First-principles data

According to r²SCAN+rVV10, InSbTe4 in C2/m has a unit cell volume of 373.3 Å³ and a number of atoms in the cell of 12.
According to EAM (force field), TiTa2Mo in P4/mmm has a unit cell volume of 68.98 Å³ and a number of atoms in the cell of 4.
According to r²SCAN, RaSiO2(OH)2 in P21/c has a unit cell volume of 416.3 Å³, a number of formula units Z of 4 and a volume per atom of 13.01 Å³.
At the MACE-MPA-0 (machine-learned potential) level, Li2NbBiO6 in R3 shows a unit cell volume (hexagonal axes, Z = 3) of 373.3 Å³ and a volume per atom of 12.44 Å³.
At the r²SCAN level, BiIrSe in Pmn2_1 shows a unit cell volume of 133.1 Å³ and a number of atoms in the cell of 6.
According to r²SCAN+U, AgMnF3 in Cmcm has a unit cell volume of 264.2 Å³, a number of formula units Z of 4 and a volume per atom of 13.21 Å³.
According to GGA-PBEsol, Ti5MoSi4 in P4/m has a unit cell volume of 146.1 Å³, a number of atoms in the cell of 10 and a volume per atom of 14.61 Å³.
According to r²SCAN, SmThGe2 in Amm2 has a unit cell volume of 201.0 Å³ and a number of atoms in the cell of 8.
At the r²SCAN level, VTaNb in P3m1 shows a unit cell volume (3 atoms) of 49.66 Å³.
At the r²SCAN level, MoVC in I-42d shows a unit cell volume (Z = 8) of 285.3 Å³.
At the r²SCAN+U level, Mg2Ti4O9 in P-3c1 shows a unit cell volume of 309.0 Å³ and a number of formula units Z of 2.
According to r²SCAN, ThSnTe3 in P2_1/m has a unit cell volume (Z = 2) of 347.6 Å³.